Computed values

GaN [R3m, rhombohedral] by DFT-r2SCAN => unit cell volume (hexagonal axes) 205.6 Å³, number of atoms in the cell 18
o-LuMnO₃ by r2SCAN+U => unit cell volume (Z = 4) 220.2 Å³
In₂NP [P3m1, trigonal] by DFT-r2SCAN => unit cell volume 162.6 Å³, number of formula units Z 2
Zn₂SnSiSbAs₃ [P1, triclinic] by r2SCAN+SOC => unit-cell volume 198.2 Å³, number of formula units Z 1
LiInO2 [P4/nmm] by DFT (LDA) => volume of the unit cell (8 atoms) 89.63 Å³, volume per atom 11.20 Å³
In₂Ga₄ScAlO₁₂ [P1, triclinic] by MACE-MPA-0 (machine-learned potential) (remark: doubtful: it relaxed to a cell whose proportions differ from the given one's by over 8%) => unit-cell volume (Z = 1) 237.8 Å³
VNbO₄ [Cmmm, orthorhombic] by DFT-PBEsol => unit cell volume (Z = 2) 129.3 Å³, volume per atom 10.77 Å³
KSnF₃ [R3c, rhombohedral] by DFT-r2SCAN => unit-cell volume (hexagonal axes, 30 atoms) 591.3 Å³
CaEuAuBi [F4̄3m, cubic] by r2SCAN+rVV10 => volume of the conventional unit cell (16 atoms) 443.4 Å³
La₂OsFeSi₄ [Amm2, orthorhombic] by DFT-PBEsol => cell volume V 291.4 Å³, number of formula units Z 2
Se [P3121] by DFT (LDA) => unit-cell volume 68.63 Å³, number of atoms in the cell 3
Cu₃ZrF₁₃ [Cm, monoclinic] by DFT-r2SCAN => unit-cell volume (Z = 4) 909.8 Å³
Hf7Co6 [R-3m] by DFT-PBEsol => unit cell volume (hexagonal axes, Z = 3) 597.1 Å³
LiBaSb [P6₃/mmc, hexagonal] by r2SCAN+rVV10 => volume of the unit cell (6 atoms) 189.8 Å³, volume per atom 31.63 Å³
TaNb4N5 [C2/m] by MACE-MPA-0 (machine-learned potential) => unit cell volume 222.8 Å³, number of formula units Z 2
Ag₂Br₃Cl₆ [C2/c, monoclinic] by r2SCAN+rVV10 => volume of the unit cell (44 atoms) 1167 Å³
Ti7Sn4 [R-3m] by DFT-r2SCAN => unit cell volume (hexagonal axes, 33 atoms) 633.9 Å³
YGa₂N₃ [Cmcm, orthorhombic] by MACE-MPA-0 (machine-learned potential) => volume of the conventional unit cell 286.7 Å³, number of formula units Z 4
B20 CoSi by HISS => conventional cell volume (8 atoms) 81.09 Å³
ScGe₂ [Cmcm, orthorhombic] by PET-MAD-S 1.6 (machine-learned potential) => unit cell volume (Z = 4) 221.0 Å³
Sc₄ZnPb [P6̄m2, hexagonal] by DFT-PBE => cell volume V (Z = 1) 135.7 Å³, volume per atom 22.61 Å³
CsYO₂ [P6₃/mmc, hexagonal] by r2SCANh => unit cell volume 146.9 Å³, number of formula units Z 2
HfZrO₄ [R3̄m, rhombohedral] by MACE-MPA-0 (machine-learned potential) => cell volume V (hexagonal axes) 401.8 Å³, number of atoms in the cell 36
Mg₃P₂ [Ia3̄, cubic] by MACE-MPA-0 (machine-learned potential) => unit cell volume (Z = 16) 1730 Å³